We ran r2SCAN meta-GGA on tetragonal Sn3RhBa (I4mm, No. 107) and found that its bulk modulus is 68 GPa.
We ran r²SCAN's bands fitted to HSE06's (with spin-orbit coupling) on orthorhombic SrLiSb (Pnma, No. 62) and found that its band gap of the bands used, in HSE06 with spin-orbit coupling is 1.01 eV.